DFT results

We ran r²SCAN on CaRuGa2 (Cmcm) and found that its formation energy relative to the convex hull is 72 meV per atom, its cohesive energy per atom is 3.93 eV per atom, its N(EF) is 0.57 per eV per atom, its unrenormalized Sommerfeld coefficient γ0 is 5.36 mJ/(mol K²) and its D_calc is 6.10 g cm⁻³.
When amorphous Al50Si20Hf18La12 oxide is calculated with r²SCAN+rVV10 (remark: a learned potential made the glass), the vibrational entropy at 300 K is 1.94 k_B per atom and the zero-point energy is 84.9 meV per atom.